Compound; Symmetry; Functional; Result
NaCl-type InAs; -; LDA; "volume of the unit cell 175.9 Å³; number of atoms in the cell 8"
Au3InO6; C2/m; r2SCAN; "volume of the unit cell 288.2 Å³; number of formula units Z 2"
ScInGaAlN₄; Pm, no. 6; PET-OMat-S (machine-learned potential); "volume of the unit cell 104.7 Å³; number of formula units Z 1"
Cu3Sb2Te3; Pmmn; r2SCAN; "volume of the unit cell (Z = 2) 438.9 Å³; volume per atom 27.43 Å³"
NaZnAs; P4/nmm; PBEsol; "volume of the unit cell 119.7 Å³; number of formula units Z 2; volume per atom 19.96 Å³"
Ru₂RhNiAl₄; P4mm, no. 99; PET-OMat-S (machine-learned potential); "volume of the unit cell (Z = 1) 105.6 Å³; volume per atom 13.20 Å³"
PdCoOTe; R3m; PBEsol; "volume of the unit cell (hexagonal axes, Z = 3) 187.7 Å³; volume per atom 15.65 Å³"
Cr3Hf2Ta2O12; C2/m; PBE; volume of the unit cell (Z = 2) 462.1 Å³
PbNdO₂I; Cmcm, no. 63; PBE; volume of the unit cell (Z = 4) 477.0 Å³
GeSbS; C2/m, no. 12; r2SCAN+rVV10; "volume of the unit cell 311.4 Å³; number of atoms in the cell 12; volume per atom 25.95 Å³"
NaFeCr₄S₈; Cm, no. 8; r2SCAN; "volume of the unit cell 527.8 Å³; number of atoms in the cell 28"
SrPdO₂; P4/mmm, no. 123; PBEsol; "volume of the unit cell (4 atoms) 55.12 Å³; volume per atom 13.78 Å³"
AgRhS₂; R3m, no. 160; r2SCAN; volume of the unit cell (hexagonal axes, 12 atoms) 217.9 Å³
α-cristobalite SiO2; P41212; r2SCAN; volume of the unit cell (Z = 4) 171.8 Å³
Lu₂Fe₁₅Al₂; R3̄m, no. 166; PBE; volume of the unit cell (hexagonal axes, 57 atoms) 745.0 Å³
HfTl2Ga; Fmmm; PET-MAD-S 1.6 (machine-learned potential); "volume of the unit cell 345.2 Å³; number of formula units Z 4"